Q: What does r²SCAN give for Yb2Ti2O7 in Fd-3m?
A: The elastic constant C11 is 366 GPa, the elastic constant C12 is 122 GPa and the elastic constant C44 is 103 GPa.

Task: estimate the r²SCAN result for Ni9Al3C in P4/mmm.
Answer: elastic constant C11 342 GPa, elastic constant C12 118 GPa, elastic constant C13 166 GPa, elastic constant C33 255 GPa, elastic constant C44 111 GPa and elastic constant C66 74.9 GPa

Task: estimate the r²SCAN result for MgMo3S4 in #2.
Answer: elastic constant C11 212 GPa, elastic constant C12 40.9 GPa, elastic constant C13 59.2 GPa, elastic constant C22 159 GPa, elastic constant C23 47.0 GPa and elastic constant C33 185 GPa

Task: estimate the r²SCAN result for Cu2ZnInS4 in #121.
Answer: elastic constant C11 98.4 GPa, elastic constant C12 69.3 GPa, elastic constant C13 66.6 GPa, elastic constant C33 98.7 GPa, elastic constant C44 38.8 GPa and elastic constant C66 36.5 GPa

Q: What does r²SCAN give for barium pyrophosphate in #1?
A: The elastic constant C11 is 73.8 GPa, the elastic constant C12 is 53.2 GPa, the elastic constant C13 is 34.0 GPa, the elastic constant C22 is 104 GPa, the elastic constant C23 is 44.8 GPa and the elastic constant C33 is 130 GPa.

Task: estimate the r²SCAN result for La2SiO5 in C2/c.
Answer: elastic constant C46 7.3 GPa

Q: What does r2SCAN+rVV10 give for C14H11BrO2S in #4?
A: The elastic constant C11 is 15.4 GPa, the elastic constant C12 is 9.9 GPa, the elastic constant C13 is 8.4 GPa, the elastic constant C22 is 20.1 GPa, the elastic constant C23 is 10.8 GPa and the elastic constant C33 is 41.5 GPa.

Q: What does r²SCAN give for Sc5Sn3Si in #193?
A: The elastic constant C11 is 157 GPa, the elastic constant C12 is 45.8 GPa, the elastic constant C13 is 38.7 GPa, the elastic constant C33 is 131 GPa and the elastic constant C44 is 55.9 GPa.

Q: What does r²SCAN give for Hf6CO in #163?
A: The elastic constant C11 is 256 GPa, the elastic constant C12 is 104 GPa, the elastic constant C13 is 90.3 GPa, the elastic constant C33 is 281 GPa, the elastic constant C44 is 88.1 GPa and the elastic constant C15 is -1.9 GPa.

Q: What does r²SCAN give for CaMnSe2 in #166?
A: The elastic constant C11 is 105 GPa, the elastic constant C12 is 40.4 GPa, the elastic constant C13 is 37.8 GPa, the elastic constant C33 is 104 GPa, the elastic constant C44 is 36.3 GPa and the elastic constant C14 is 0.6 GPa.

Q: What does r²SCAN give for Ca5PdO6 in #12?
A: The elastic constant C44 is 83.5 GPa, the elastic constant C55 is 83.9 GPa, the elastic constant C66 is 73.9 GPa, the elastic constant C15 is -11.5 GPa, the elastic constant C25 is 10.2 GPa and the elastic constant C35 is 0.7 GPa.

Q: What does r²SCAN give for CaAu2P4 in Fddd?
A: The elastic constant C44 is 5.3 GPa, the elastic constant C55 is 11.2 GPa and the elastic constant C66 is 40.8 GPa.

Q: What does r²SCAN give for silver indium sulfide in #33?
A: The elastic constant C11 is 77.2 GPa, the elastic constant C12 is 49.7 GPa, the elastic constant C13 is 44.0 GPa, the elastic constant C22 is 77.0 GPa, the elastic constant C23 is 44.7 GPa and the elastic constant C33 is 92.7 GPa.

Task: estimate the r2SCAN+rVV10 result for NiB12H12 in #15 (remark: elastically unstable).
Answer: elastic constant C44 -0.1 GPa, elastic constant C55 2.6 GPa, elastic constant C66 -1.5 GPa, elastic constant C15 0.4 GPa, elastic constant C25 -0.6 GPa and elastic constant C35 -1.7 GPa

Q: What does r2SCAN+U give for Ce2Te4O11 in #15?
A: The elastic constant C46 is -9.2 GPa.

Q: What does r²SCAN give for Ti2FeCo2IrAl2 in #115?
A: The elastic constant C11 is 346 GPa, the elastic constant C12 is 68.1 GPa, the elastic constant C13 is 129 GPa, the elastic constant C33 is 309 GPa, the elastic constant C44 is 133 GPa and the elastic constant C66 is 70.7 GPa.

Q: What does r2SCAN+rVV10 give for BaThBr6 in #51?
A: The elastic constant C44 is 7.7 GPa, the elastic constant C55 is 5.5 GPa and the elastic constant C66 is 25.0 GPa.

Task: estimate the r²SCAN result for Ca2Zn4GaGe3 in P-4m2.
Answer: elastic constant C11 106 GPa, elastic constant C13 35.5 GPa, elastic constant C33 153 GPa and elastic constant C66 31.4 GPa

Task: estimate the r2SCAN+rVV10 and PBEsol+U result for CuMnInTe3 in Cm.
Answer: elastic constant C46 -4.4 GPa

Task: estimate the r²SCAN result for Ho6Co2Al in #71.
Answer: elastic constant C44 32.0 GPa, elastic constant C55 27.6 GPa and elastic constant C66 31.9 GPa

Q: What does r²SCAN give for La2CoAgGa in P21/m?
A: The elastic constant C46 is -1.9 GPa.

Q: What does r²SCAN give for CaMg14ZnO16 in #123?
A: The elastic constant C11 is 300 GPa, the elastic constant C12 is 96.9 GPa, the elastic constant C13 is 94.2 GPa, the elastic constant C33 is 292 GPa, the elastic constant C44 is 140 GPa and the elastic constant C66 is 142 GPa.

Q: What does r²SCAN give for MnNi2Zn2 in #12?
A: The elastic constant C44 is 80.6 GPa, the elastic constant C55 is 51.4 GPa, the elastic constant C66 is 102 GPa, the elastic constant C15 is 43.0 GPa, the elastic constant C25 is -19.2 GPa and the elastic constant C35 is -33.4 GPa.

Q: What does r²SCAN give for Ta5WAs2 in #71?
A: The elastic constant C11 is 290 GPa, the elastic constant C12 is 164 GPa, the elastic constant C13 is 96.3 GPa, the elastic constant C22 is 363 GPa, the elastic constant C23 is 160 GPa and the elastic constant C33 is 323 GPa.